When ScNbO4 in Pc is calculated with PBEsol, the unit cell volume is 129.2 Å³ and the number of atoms in the cell is 12.

When Y2Pt2In in P4/mbm is calculated with r2SCAN, the volume of the conventional unit cell (Z = 2) is 219.9 Å³.

When monoclinic Bi$_{31}$MoAs$_{16}$S$_{32}$ in No. 6 is calculated with r2SCAN+rVV10, the cell volume V is 2040 Å³ and the number of atoms in the cell is 80.

We ran EAM (force field) on monoclinic Co$_{2}$Cu in No. 10 and found that its unit cell volume is 68.05 Å³ and its number of formula units Z is 2.

When Pr4Co2Sn5 in C2/m is calculated with r2SCAN, the cell volume V is 566.3 Å³ and the number of atoms in the cell is 22.

We ran B3LYP on thiospinel zinc thiochromite and found that its conventional cell volume is 1048 Å³, its number of atoms in the cell is 56 and its volume per atom is 18.71 Å³.

We ran PBEsol on tetragonal CeCoSb$_{2}$ in No. 129 and found that its unit cell volume (8 atoms) is 174.3 Å³ and its volume per atom is 21.78 Å³.

When rhombohedral SrCoNi$_{2}$ in No. 166 is calculated with MACE-MPA-0 (machine-learned potential), the unit-cell volume (hexagonal axes) is 229.6 Å³ and the number of atoms in the cell is 12.

When CaTiN2 in Pmmn is calculated with r2SCAN+rVV10, the unit-cell volume is 105.8 Å³ and the number of atoms in the cell is 8.

When monoclinic TlBiCdTe$_{3}$ in No. 11 is calculated with r2SCAN+rVV10, the unit cell volume (12 atoms) is 413.4 Å³.

When tetragonal thorium oxysulfide (ThOS) in No. 129 is calculated with vdW-DF3-opt2, the volume of the unit cell is 105.9 Å³ and the number of formula units Z is 2.

We ran CHGNet 0.3.0 (machine-learned potential) on chalcopyrite ZnSiAs2 in I-42d and found that its conventional cell volume (16 atoms) is 356.2 Å³.

When Cr2Ru5 in C2/c is calculated with r2SCAN, the unit cell volume is 373.5 Å³ and the number of formula units Z is 4.

When SrCdO2 in P3121, trigonal is calculated with MACE-MPA-0 (machine-learned potential), the unit cell volume is 224.7 Å³ and the number of formula units Z is 3.

When trigonal In$_{2}$GaSb$_{3}$ in No. 156 is calculated with PBEsol, the cell volume V is 391.5 Å³ and the number of formula units Z is 2.

When trigonal TeAsCl in No. 156 is calculated with PBEsol+D3, the cell volume is 75.62 Å³ and the number of formula units Z is 1.

We ran r2SCAN on orthorhombic Fe$_{2}$Ni in No. 63 and found that its volume of the unit cell is 138.8 Å³ and its number of formula units Z is 4.

When cubic MnCoZnGe in No. 216 is calculated with r2SCAN, the cell volume V (Z = 4) is 202.2 Å³.

When tetragonal K$_{2}$SnWO$_{6}$ in No. 123 is calculated with PBEsol, the volume of the conventional unit cell is 128.5 Å³, the number of atoms in the cell is 10 and the volume per atom is 12.85 Å³.

When Rb3GdF6 in P21/c is calculated with r2SCAN+rVV10, the unit cell volume (Z = 2) is 414.0 Å³ and the volume per atom is 20.70 Å³.

When tetragonal Nb$_{5}$MoSn$_{2}$ in No. 115 is calculated with PET-OMAD-S (machine-learned potential), the volume of the conventional unit cell is 142.6 Å³ and the number of formula units Z is 1.

We ran r2SCAN on tetragonal SrCo$_{4}$Si$_{6}$ in No. 121 and found that its cell volume (22 atoms) is 308.4 Å³.

When Se2I in C2/m is calculated with PBEsol+D3, the unit-cell volume is 361.8 Å³, the number of atoms in the cell is 12 and the volume per atom is 30.15 Å³.

We ran r2SCAN+D3(BJ)-ATM on rutile-type iridium dioxide and found that its cell volume (6 atoms) is 63.43 Å³ and its volume per atom is 10.57 Å³.

We ran Stillinger-Weber (force field) on tetragonal Hg$_{4}$SSe$_{3}$ in No. 115 and found that its volume of the conventional unit cell is 218.8 Å³, its number of formula units Z is 1 and its volume per atom is 27.35 Å³.

When cubic ordered Sc$_{0.75}$Al$_{0.25}$N in No. 221 is calculated with PBE, the conventional cell volume is 87.26 Å³ and the number of atoms in the cell is 8.

We ran r2SCAN+U+rVV10 on monoclinic KTlMn$_{2}$Cl$_{6}$ in No. 15 and found that its unit-cell volume (Z = 4) is 1162 Å³ and its volume per atom is 29.06 Å³.

When Zr5Pb3 in P63/mcm is calculated with PBEsol, the volume of the conventional unit cell (Z = 2) is 366.7 Å³.

When monoclinic ZrSnO$_{4}$ in No. 5 is calculated with PBE, the unit cell volume (24 atoms) is 636.2 Å³.

When cubic Tb$_{5}$Eu$_{3}$Pt$_{2}$In$_{2}$ in No. 216 is calculated with PBE+U, the volume of the unit cell (96 atoms) is 2803 Å³ and the volume per atom is 29.20 Å³.

We ran r2SCAN on orthorhombic ordered Sc$_{0.5}$Al$_{0.5}$N in No. 31 and found that its unit cell volume (8 atoms) is 98.34 Å³.

When hexagonal ordered YAs$_{0.5}$Sb$_{0.5}$ in No. 194 is calculated with PBEsol, the conventional cell volume is 211.7 Å³, the number of atoms in the cell is 8 and the volume per atom is 26.46 Å³.